First-principles data

| formula | space group | system | theory | superconducting critical temperature T_c (isotropic Migdal–Eliashberg, r2SCAN, with any spin–orbit coupling correction) [K] | r2SCAN superconducting critical temperature from the anisotropic Eliashberg equations with any spin–orbit coupling (SOC) correction applied [K] | λ_ep (r2SCAN, with any SOC correction) | logarithmic average phonon frequency ω_log in r2SCAN, including any spin-orbit correction [meV] | r2SCAN electronic specific heat coefficient γ, including any spin-orbit correction [mJ/(mol K²)] | λ⟨ω²⟩ (r2SCAN, with any SOC correction) [meV²] | measured |
|---|---|---|---|---|---|---|---|---|---|---|
| TaSi₂ (tantalum silicide) | I4/mmm | spin-orbit: if heavy | Eliashberg theory (on r²SCAN's linear response, with PBEsol's spin-orbit correction) | 0.0 | 0.0 | 0.31 | 25.6 | 2.41 | 295 | TaSi2 (P6222): Sommerfeld coefficient = 3.21 mJ/(mol K²) (low-temperature specific heat) |